First-principles data

Zn6Te5S [Cm], biaxial ε_∥ = -1%, (001) plane by r²SCAN+D3(BJ) -> minimum optical phonon frequency ω_min at the Γ point (imaginary modes negative) 35.56 cm⁻¹
NbMo2CrN4 [P3m1] by MACE-MPA-0 (machine-learned potential) -> minimum optical phonon frequency ω_min at the Γ point (imaginary modes negative) 96.77 cm⁻¹
HgMgSeTe [R3m] by vdW-DF-cx -> minimum optical phonon frequency ω_min at the Γ point (imaginary modes negative) 18.74 cm⁻¹
1T-tin(IV) selenide [P-3m1] by LDA -> minimum optical phonon frequency ω_min at the Γ point (imaginary modes negative) 127.8 cm⁻¹
MnNi2Zn4 [R-3m] by HSE06 (remark: doubtful) -> minimum optical phonon frequency ω_min at the Γ point (imaginary modes negative) 87.37 cm⁻¹
K2NaSbO4 [I-4] by PBEsol -> minimum optical phonon frequency ω_min at the Γ point (imaginary modes negative) 36.21 cm⁻¹, average electronic part of the relative permittivity 2.792, polarization-averaged long-wavelength refractive index 1.671, Δn (n_e − n_o) -0.007
Lu2InSn3O6 [C2/m], biaxial ε_∥ = -3%, (010) plane by r²SCAN -> minimum optical phonon frequency ω_min at the Γ point (imaginary modes negative) 36.99 cm⁻¹
Z phase (TaCrN) by HSE12s -> minimum optical phonon frequency ω_min at the Γ point (imaginary modes negative) 116.1 cm⁻¹
WNbS2Se2 [P-6m2] by r²SCAN+D3(BJ) -> minimum optical phonon frequency ω_min at the Γ point (imaginary modes negative) 23.24 cm⁻¹
B1 barium monoxide, under +3% shear between [001] and [110] by r²SCAN -> minimum optical phonon frequency ω_min at the Γ point (imaginary modes negative) 103.1 cm⁻¹
copper(III) fluoride (CuF3) [C2/m] by HSE06+D3(BJ) -> minimum optical phonon frequency ω_min at the Γ point (imaginary modes negative) 168.4 cm⁻¹
In2Al3P3Sb2 [R3m], at the lattice parameters of Ga2Al3P3Sb2 by r²SCAN -> minimum optical phonon frequency ω_min at the Γ point (imaginary modes negative) 21.99 cm⁻¹
HgSnBiP [I212121], on the lattice of HgSnBiAs by r²SCAN -> minimum optical phonon frequency ω_min at the Γ point (imaginary modes negative) 14.31 cm⁻¹
H2CdO2 [Cm], +1% biaxial strain in the (001) plane by PBEsol -> minimum optical phonon frequency ω_min at the Γ point (imaginary modes negative) 72.34 cm⁻¹, average electronic part of the relative permittivity 3.640, polarization-averaged long-wavelength refractive index 1.908; vs measured: unstrained H2CdO2 (P-3m1): refractive index = 1.7 (at 589 nm, along c)
Ca4PbTe5 [I4/mmm], under +5.4% shear between [100] and [001] by HSE06 -> minimum optical phonon frequency ω_min at the Γ point (imaginary modes negative) 28.43 cm⁻¹
RhPdP [P4/nmm] by HSE06 -> minimum optical phonon frequency ω_min at the Γ point (imaginary modes negative) 33.53 cm⁻¹
LaMnCoP2 [I-4m2] by PBEsol -> minimum optical phonon frequency ω_min at the Γ point (imaginary modes negative) 129.7 cm⁻¹
HfZr3O8 [P2/m] by PBEsol -> minimum optical phonon frequency ω_min at the Γ point (imaginary modes negative) 85.63 cm⁻¹, average electronic part of the relative permittivity 5.056, lattice thermal conductivity (κ_xx + κ_yy + κ_zz)/3 at room temperature 12.50 W m-1 K-1, Tr(κ_L)/3 at room temperature with zero isotopic mass variance 12.61 W m-1 K-1, polarization-averaged long-wavelength refractive index 2.248
Cs3RbS2 [P-4m2] by PET-OMat-S (machine-learned potential) -> minimum optical phonon frequency ω_min at the Γ point (imaginary modes negative) 29.69 cm⁻¹
BeHg2ZnS4 [P3m1] by PET-OMAD-S (machine-learned potential) -> minimum optical phonon frequency ω_min at the Γ point (imaginary modes negative) 20.25 cm⁻¹
KTlS [P3m1] by r²SCAN -> minimum optical phonon frequency ω_min at the Γ point (imaginary modes negative) 84.56 cm⁻¹, average electronic part of the relative permittivity 5.082, polarization-averaged long-wavelength refractive index 2.254, Δn (n_e − n_o) -0.260
Ge2SeTe [R3m], +1.5% uniaxial strain along [1-100] by r²SCAN+rVV10 -> minimum optical phonon frequency ω_min at the Γ point (imaginary modes negative) 52.11 cm⁻¹
Hf3ZrO8 [Amm2], +2% biaxial strain in the (001) plane by r²SCAN -> minimum optical phonon frequency ω_min at the Γ point (imaginary modes negative) -51.07 cm⁻¹, average electronic part of the relative permittivity 4.840, polarization-averaged long-wavelength refractive index 2.200
Ni2CuSn [I4/mmm], -2% biaxial strain in the (001) plane by HSE06 (remark: doubtful: it relaxed to a cell whose proportions differ from the given one's by over 8%) -> minimum optical phonon frequency ω_min at the Γ point (imaginary modes negative) 150.0 cm⁻¹